Calculated properties

According to r²SCAN, Al$_{3}$C$_{3}$Cr$_{2}$Sc$_{4}$ (C2/c) has a Sc 3d PDOS at E$_{F}$ (states/eV/Sc atom) of 0.37, a Cr 3d PDOS at E$_{F}$ (states/eV/Cr atom) of 0.70, an Al 3p PDOS at E$_{F}$ (states/eV/Al atom) of 0.23 and a C 2p PDOS at E$_{F}$ (states/eV/C atom) of 0.10. According to r2SCAN+rVV10, Bi$_{2}$Pd$_{4}$Sr$_{3}$ (C2/m) has a Sr 4d PDOS at E$_{F}$ (states/eV/Sr atom) of 0.14, a Pd 4d PDOS at E$_{F}$ (states/eV/Pd atom) of 0.14, a Bi 6s PDOS at E$_{F}$ (states/eV/Bi atom) of 0.013 and a Bi 6p PDOS at E$_{F}$ (states/eV/Bi atom) of 0.27. According to r²SCAN, Al$_{2}$Y (P6$_{3}$/mmc) has an Y 4d PDOS at E$_{F}$ (states/eV/Y atom) of 0.84 and an Al 3p PDOS at E$_{F}$ (states/eV/Al atom) of 0.22. According to r²SCAN, Ir$_{5}$La$_{8}$Sr (C2/m) has a Sr 4d PDOS at E$_{F}$ (states/eV/Sr atom) of 0.81, a La 5d PDOS at E$_{F}$ (states/eV/La atom) of 0.74, a La 4f PDOS at E$_{F}$ (states/eV/La atom) of 0.062 and an Ir 5d PDOS at E$_{F}$ (states/eV/Ir atom) of 0.13. At the r²SCAN level, Ni6SnSb (Pmm2) shows a Ni 3d PDOS at E$_{F}$ (states/eV/Ni atom) of 0.67, a Sn 5s PDOS at E$_{F}$ (states/eV/Sn atom) of 0.049, a Sn 5p PDOS at E$_{F}$ (states/eV/Sn atom) of 0.27, a Sb 5s PDOS at E$_{F}$ (states/eV/Sb atom) of 0.052 and a Sb 5p PDOS at E$_{F}$ (states/eV/Sb atom) of 0.30. At the r²SCAN level, Al$_{3}$Rh$_{4}$Sc (P4/mmm) shows a Sc 3d PDOS at E$_{F}$ (states/eV/Sc atom) of 0.20, a Rh 4d PDOS at E$_{F}$ (states/eV/Rh atom) of 0.26 and an Al 3p PDOS at E$_{F}$ (states/eV/Al atom) of 0.15. At the r²SCAN level, Sr3Pd2Au3 (Cmcm) shows a Sr 4d PDOS at E$_{F}$ (states/eV/Sr atom) of 0.33, a Pd 4d PDOS at E$_{F}$ (states/eV/Pd atom) of 0.15 and an Au 5d PDOS at E$_{F}$ (states/eV/Au atom) of 0.059. At the r²SCAN level, As$_{2}$S$_{3}$Sc$_{6}$Sn (C2/m) shows a Sc 3d PDOS at E$_{F}$ (states/eV/Sc atom) of 0.59, a Sn 5s PDOS at E$_{F}$ (states/eV/Sn atom) of 0.003, a Sn 5p PDOS at E$_{F}$ (states/eV/Sn atom) of 0.30, an As 4s PDOS at E$_{F}$ (states/eV/As atom) of 0.003, an As 4p PDOS at E$_{F}$ (states/eV/As atom) of 0.070 and a S 3p PDOS at E$_{F}$ (states/eV/S atom) of 0.057. According to r²SCAN, Be$_{4}$CrIr (F$\bar{4}$3m) has a Cr 3d PDOS at E$_{F}$ (states/eV/Cr atom) of 0.43 and an Ir 5d PDOS at E$_{F}$ (states/eV/Ir atom) of 0.23. At the r²SCAN level, Fr2KZnF6 (Fm-3m) shows a Zn 3d PDOS at E$_{F}$ (states/eV/Zn atom) of 2.16 and a F 2p PDOS at E$_{F}$ (states/eV/F atom) of 1.07. At the r2SCAN+rVV10 level, BaIrSr$_{3}$ (Cmcm) shows a Ba 5d PDOS at E$_{F}$ (states/eV/Ba atom) of 0.68, a Sr 4d PDOS at E$_{F}$ (states/eV/Sr atom) of 0.51 and an Ir 5d PDOS at E$_{F}$ (states/eV/Ir atom) of 0.15. At the r²SCAN level, Ag$_{2}$F$_{6}$La (C2/m) shows an Ag 4d PDOS at E$_{F}$ (states/eV/Ag atom) of 1.18, a La 5d PDOS at E$_{F}$ (states/eV/La atom) of 0.028, a La 4f PDOS at E$_{F}$ (states/eV/La atom) of 0.007 and a F 2p PDOS at E$_{F}$ (states/eV/F atom) of 0.18. At the r²SCAN level, Ga$_{3}$MoPt$_{12}$ (P4/mmm) shows a Mo 4d PDOS at E$_{F}$ (states/eV/Mo atom) of 0.89, a Pt 5d PDOS at E$_{F}$ (states/eV/Pt atom) of 0.58, a Ga 4s PDOS at E$_{F}$ (states/eV/Ga atom) of 0.026 and a Ga 4p PDOS at E$_{F}$ (states/eV/Ga atom) of 0.071. According to r²SCAN, Cu$_{3}$In$_{2}$Ni$_{3}$ (Pmmm) has a Ni 3d PDOS at E$_{F}$ (states/eV/Ni atom) of 0.42, a Cu 3d PDOS at E$_{F}$ (states/eV/Cu atom) of 0.11, an In 5s PDOS at E$_{F}$ (states/eV/In atom) of 0.045 and an In 5p PDOS at E$_{F}$ (states/eV/In atom) of 0.31. At the r²SCAN level, LaZn5Ga7 (Imm2) shows a La 5d PDOS at E$_{F}$ (states/eV/La atom) of 0.44, a La 4f PDOS at E$_{F}$ (states/eV/La atom) of 0.20, a Zn 3d PDOS at E$_{F}$ (states/eV/Zn atom) of 0.012, a Ga 4s PDOS at E$_{F}$ (states/eV/Ga atom) of 0.11 and a Ga 4p PDOS at E$_{F}$ (states/eV/Ga atom) of 0.25. At the r²SCAN level, Ti2FeAl (P4/mmm) shows a Ti 3d PDOS at E$_{F}$ (states/eV/Ti atom) of 0.82, a Fe 3d PDOS at E$_{F}$ (states/eV/Fe atom) of 0.40 and an Al 3p PDOS at E$_{F}$ (states/eV/Al atom) of 0.14. At the r²SCAN level, LuSiTi (P4/nmm) shows a Lu 5d PDOS at E$_{F}$ (states/eV/Lu atom) of 0.56, a Lu 4f PDOS at E$_{F}$ (states/eV/Lu atom) of 0.002, a Ti 3d PDOS at E$_{F}$ (states/eV/Ti atom) of 0.58 and a Si 3p PDOS at E$_{F}$ (states/eV/Si atom) of 0.098. At the r²SCAN level, Y2IrAg (P4/mmm) shows an Y 4d PDOS at E$_{F}$ (states/eV/Y atom) of 0.59, an Ir 5d PDOS at E$_{F}$ (states/eV/Ir atom) of 0.54 and an Ag 4d PDOS at E$_{F}$ (states/eV/Ag atom) of 0.057. At the r²SCAN level, Ba3YZr2O9 (P-3m1) shows a Ba 5d PDOS at E$_{F}$ (states/eV/Ba atom) of 0.035, an Y 4d PDOS at E$_{F}$ (states/eV/Y atom) of 0.009, a Zr 4d PDOS at E$_{F}$ (states/eV/Zr atom) of 0.005 and an O 2p PDOS at E$_{F}$ (states/eV/O atom) of 0.60. At the r²SCAN level, AsHfNi$_{5}$ (P4/mmm) shows a Hf 5d PDOS at E$_{F}$ (states/eV/Hf atom) of 0.31, a Ni 3d PDOS at E$_{F}$ (states/eV/Ni atom) of 0.49, an As 4s PDOS at E$_{F}$ (states/eV/As atom) of 0.12 and an As 4p PDOS at E$_{F}$ (states/eV/As atom) of 0.43. According to r²SCAN, Al$_{2}$Ba$_{3}$Ge$_{4}$ (C2/m) has a Ba 5d PDOS at E$_{F}$ (states/eV/Ba atom) of 0.032, an Al 3p PDOS at E$_{F}$ (states/eV/Al atom) of 0.005, a Ge 4s PDOS at E$_{F}$ (states/eV/Ge atom) of 0.002 and a Ge 4p PDOS at E$_{F}$ (states/eV/Ge atom) of 0.030. At the r²SCAN level, GdRu$_{2}$U (P4/mmm) shows a Gd 5d PDOS at E$_{F}$ (states/eV/Gd atom) of 0.40, a Gd 4f PDOS at E$_{F}$ (states/eV/Gd atom) of 0.027, a U 6d PDOS at E$_{F}$ (states/eV/U atom) of 0.18, a U 5f PDOS at E$_{F}$ (states/eV/U atom) of 0.95 and a Ru 4d PDOS at E$_{F}$ (states/eV/Ru atom) of 0.34. According to r²SCAN, AlB$_{2}$Co$_{5}$Mg$_{2}$ (P4/mbm) has a Co 3d PDOS at E$_{F}$ (states/eV/Co atom) of 0.59, an Al 3p PDOS at E$_{F}$ (states/eV/Al atom) of 0.21 and a B 2p PDOS at E$_{F}$ (states/eV/B atom) of 0.18. According to r²SCAN, Pd8Al2S (C2/m) has a Pd 4d PDOS at E$_{F}$ (states/eV/Pd atom) of 0.29, an Al 3p PDOS at E$_{F}$ (states/eV/Al atom) of 0.33 and a S 3p PDOS at E$_{F}$ (states/eV/S atom) of 0.51.